BaCa<sub>2</sub>Al [P4mm] by r²SCAN -> interband ε<sub>2</sub> at 3 eV 5.3, interband ε<sub>2</sub> at 5 eV 3.5
Hf<sub>2</sub>SnSb<sub>3</sub> [P-4m2] by r²SCAN -> Hf 5d projected DOS at the Fermi level (states/eV per Hf atom) 0.40, Sn 5s projected DOS at the Fermi level (states/eV per Sn atom) 0.044, Sn 5p projected DOS at the Fermi level (states/eV per Sn atom) 0.19, Sb 5s projected DOS at the Fermi level (states/eV per Sb atom) 0.020, Sb 5p projected DOS at the Fermi level (states/eV per Sb atom) 0.23
MgPd<sub>9</sub>Cu<sub>2</sub> [P4/mmm] by r²SCAN -> unscreened intraband plasma energy 5.52 eV, lowest principal unscreened plasma frequency 5.20 eV, plasmonic quality factor −ε<sub>1</sub>/ε<sub>2</sub> at 633 nm 0.71, solar absorptance at zero transmittance 28 %, light transmittance τ<sub>v</sub> of a 10 nm layer 25 %, width of the photon-energy range with hyperbolic dispersion 0.00 eV
TiFe<sub>4</sub>P<sub>2</sub> [P4<sub>2</sub>/mnm] by r²SCAN -> CIE L* 78, colour parameter a* 1, b* value 1, CIELAB chroma C* 2